Calculated properties

Compound & Functional & ΔEv (SiO2 relative to ZnP2) [eV] & ΔEc (SiO2 relative to ZnP2) [eV] \\
\hline
film of SiO2(100) [P4_12_12] on ZnP2(001), fit 2 & r²SCAN+rVV10 with HSE06 band edges & -2.86 & 2.57 \\